First-principles data

We ran MS2 on tetragonal PbTiMg₂ [P4/mmm] and found that its unit cell volume is 81.20 Å³ and its number of atoms in the cell is 4.
When trigonal CuAg₂Pt₃ [P-3m1] is calculated with EAM (force field), the unit cell volume is 87.50 Å³ and the number of formula units Z is 1.
When Cr4Mo3WN8 [P-3m1] is calculated with PET-OMat-S (machine-learned potential), the unit cell volume (16 atoms) is 148.5 Å³.
We ran r2SCAN on Pd5Pt2Ag2 [P-1] and found that its unit cell volume is 139.0 Å³, its number of formula units Z is 1 and its volume per atom is 15.44 Å³.
When ScInTe2 [R3m] is calculated with SG4, the unit cell volume (hexagonal axes) is 344.9 Å³ and the number of atoms in the cell is 12.
When orthorhombic YbLaO₃ [Pnma] is calculated with r2SCAN, the unit cell volume is 295.0 Å³ and the number of atoms in the cell is 20.
We ran MACE-MPA-0+D3(BJ) (machine-learned potential) on orthorhombic AlLiSi₂O₆ [C222] and found that its unit cell volume is 263.9 Å³ and its number of atoms in the cell is 20.
We ran PBEsol on Co2IrAl3 [P-3m1] and found that its unit cell volume (6 atoms) is 72.43 Å³ and its volume per atom is 12.07 Å³.
We ran SevenNet-l3i5 (machine-learned potential) on Sc3Ni2Si4 [C2/m] and found that its unit cell volume is 279.3 Å³ and its number of formula units Z is 2.
When monoclinic Ba₄SbAs₃O₁₄ [C2/m] is calculated with SevenNet-l3i5 (machine-learned potential), the unit cell volume is 621.0 Å³ and the number of formula units Z is 2.
When monoclinic double perovskite NbYSr₂O₆ is calculated with revPBE+D3, the unit cell volume is 281.8 Å³ and the number of atoms in the cell is 20.
When KScPuBr6 [P-31c] is calculated with r2SCAN+rVV10, the unit cell volume is 623.2 Å³, the number of atoms in the cell is 18 and the volume per atom is 34.62 Å³.
We ran PBEsol on CaPtAl [P-62m] and found that its unit cell volume (Z = 3) is 173.7 Å³.
We ran optB86b-vdW on monoclinic SbTeSe₃ [P2₁/m] and found that its unit cell volume (10 atoms) is 297.3 Å³.
We ran r2SCAN+rVV10 on 1T'-TaTe₂ [C2/m] and found that its unit cell volume (Z = 6) is 480.6 Å³.
We ran vdW-DF-cx on hexagonal Sc₂Ge [P6₃/mmc] and found that its unit cell volume (6 atoms) is 115.6 Å³ and its volume per atom is 19.27 Å³.
We ran r2SCAN on Ti2S3 [C2/m] and found that its unit cell volume (20 atoms) is 349.1 Å³.
We ran rev-vdW-DF2 on cubic WSe₃ [Pm-3m] and found that its unit cell volume (Z = 1) is 120.8 Å³.
When orthorhombic Hf₂CuGe₂Se₆ [Pmn2₁] is calculated with r2SCAN+D4, the unit cell volume (Z = 2) is 523.6 Å³.
We ran HSE06 on cubic ScGd₃O₆ [Ia-3] and found that its unit cell volume is 1178 Å³ and its number of formula units Z is 8.
We ran r2SCAN on Ag16Cu8AuO4(PO4)7 [P1] and found that its unit cell volume is 833.9 Å³, its number of atoms in the cell is 64 and its volume per atom is 13.03 Å³.
When wurtzite AlSb is calculated with PBEsol, the unit cell volume (Z = 2) is 116.5 Å³.
When hexagonal Y₅Ge₃ [P6₃/mcm] is calculated with PBEsol, the unit cell volume is 388.6 Å³, the number of formula units Z is 2 and the volume per atom is 24.29 Å³.
When orthorhombic CuCs₃Cl₄ [Pmn2₁] is calculated with r2SCAN+rVV10, the unit cell volume (Z = 2) is 646.6 Å³.